- Ir₂HfGa (Fm-3m): PBEsol conventional cell volume 248.5 Å³, number of atoms in the cell 16
- Ba₃Fe₂O₆ (Cm): r2SCAN unit cell volume (22 atoms) 431.9 Å³
- Y₃RhTe₄ (I-42d): r2SCAN+rVV10 cell volume (Z = 4) 844.2 Å³
- CeTh₇O₁₆ (Fm-3m): HSE06 unit cell volume (96 atoms) 1374 Å³
- A15 Mo3Ge (Pm-3n): sX-LDA unit cell volume (Z = 2) 117.9 Å³
- SrOs₂O₆ (P-31m): r2SCAN-L unit cell volume (Z = 1) 126.6 Å³
- CuPtCd4 (P4/mmm): PET-OMAD-S (machine-learned potential) volume of the unit cell (6 atoms) 122.5 Å³, volume per atom 20.41 Å³
- Zn₄SbB₃O₁₀ (Cm): MACE-MPA-0 (machine-learned potential) unit cell volume (Z = 2) 435.7 Å³
- WMo₃N₄ (P-6m2): LDA volume of the conventional unit cell 155.8 Å³, number of formula units Z 2, volume per atom 9.740 Å³
- chalcopyrite CuInS₂: r2SCAN unit-cell volume (16 atoms) 339.4 Å³, volume per atom 21.21 Å³
- ZrWAlC (P6₃mc): r2SCAN unit cell volume (8 atoms) 119.3 Å³, volume per atom 14.91 Å³
- BaCuCrF₇ (Cc): r2SCAN+U unit cell volume 519.6 Å³, number of formula units Z 4
- Cd2Zn3STe4 (R3m): PBEsol unit cell volume (hexagonal axes, 30 atoms) 854.6 Å³, volume per atom 28.49 Å³
- Sc₂TiGa (P4/mmm): optB86b-vdW unit cell volume 77.27 Å³, number of formula units Z 1, volume per atom 19.32 Å³
- TiNb₂C₃ (Immm): r2SCAN cell volume V 130.8 Å³, number of atoms in the cell 12
- CaV₂O₄ (R3m): r2SCAN+U unit-cell volume (hexagonal axes, 42 atoms) 507.4 Å³, volume per atom 12.08 Å³
- CuCoO₂ delafossite: PBEsol unit cell volume (hexagonal axes, Z = 3) 115.9 Å³, volume per atom 9.661 Å³
- CdGa₄P₄S (R3m): PET-OMAD-S (machine-learned potential) cell volume (hexagonal axes) 627.0 Å³, number of atoms in the cell 30, volume per atom 20.90 Å³
- Gd₂PdAl₄Si₂ (I4/mmm): PET-OMat-S (machine-learned potential) unit cell volume 346.2 Å³, number of atoms in the cell 18
- LaScPt₂Zn (I-4m2): BEEF-vdW conventional cell volume 215.3 Å³, number of formula units Z 2
- TiMoSi₄ (F222): PBE volume of the conventional unit cell 333.7 Å³, number of atoms in the cell 24
- rutile GeO2 (P42/mnm): LDA unit cell volume 54.94 Å³, number of formula units Z 2, volume per atom 9.156 Å³
- As3N5 (C2/c): r2SCAN cell volume (32 atoms) 488.5 Å³, volume per atom 15.26 Å³
- Al₂B₂As₃Sb (P1): SevenNet-0 (machine-learned potential) unit cell volume 154.8 Å³, number of atoms in the cell 8, volume per atom 19.35 Å³